First-principles data

Compound; Space group; Functional; Remark; Calculated absorption onset relative to the band gap [eV]; E_onset (direct absorption, α = 10/μm) [eV]; Direct contribution to the absorption coefficient at 589 nm [per μm]; Ideal solar cell efficiency for a 0.5 μm thick absorber with direct absorption only [%]
Tl4Dy3ScS8; R-3m; r²SCAN+rVV10 shifted to the HSE06 gap; 4f levels left out; 1.26; 3.51; 0.0052; 3.1
Tl2USnS4; P2/m, monoclinic; r²SCAN+rVV10 shifted to the HSE06 gap; -; 0.62; 2.33; 3.8; 15.4
Tl3GeTe3; P-1; r²SCAN+rVV10 shifted to the HSE06 gap; -; 0.32; 1.70; 21; 24.2
Bi4Ru6O19; P1, triclinic; r²SCAN shifted to the HSE06 gap; -; 0.00; 0.95; 33; 30.4
CsSmMgTe3; Cmcm, orthorhombic; r²SCAN+rVV10 shifted to the HSE06 gap; 4f levels left out; 0.14; 2.88; 0.00; 12.8
Ta3SeI7; P63mc, hexagonal; r²SCAN+rVV10 shifted to the HSE06 gap; -; 0.09; 1.62; 8.3; 30.7
hexagonal Rb3Bi; -; r²SCAN+rVV10 shifted to the HSE06 gap; -; 0.22; 1.63; 23; 4.5
Ca2GaIrO6; C2/m, monoclinic; r²SCAN shifted to the HSE06 gap; -; 0.12; 1.52; 22; 27.7
Rb4K2BiSb; P-6m2, hexagonal; r²SCAN shifted to the HSE06 gap+SOC; -; 0.24; 1.53; 24; 4.4
TbBi2O4I; P4/mmm, tetragonal; r²SCAN shifted to the HSE06 gap; 4f levels left out; 0.53; 3.54; 0.00; 6.9
Bi11O16(PO4); P1, triclinic; r²SCAN shifted to the HSE06 gap; -; 0.08; 4.27; 0.00; 14.7
BiGaCrO6; P42nm, tetragonal; r²SCAN shifted to the HSE06 gap; -; 0.18; 2.50; 0.00; 9.9
Rb2AuF6; C2/m; r²SCAN shifted to the HSE06 gap; -; 0.08; 4.69; 0.00; 6.0
Al6Ge5; R-3c, rhombohedral; r²SCAN shifted to the HSE06 gap; -; 0.47; 1.42; 79; 19.5
Rb3Bi2ScSe6; C2/m, monoclinic; r²SCAN+rVV10 shifted to the HSE06 gap; -; 0.50; 2.77; 0.00; 7.0
Sr3PoSe2; P-3m1, trigonal; r²SCAN shifted to the HSE06 gap+SOC; -; 0.83; 3.15; 0.00; 10.0